Compound  Space group  Theory  Largest atomic spin magnetic moment [μ_B]
NbCrSn  No. 46  DFT (PBE)  2.510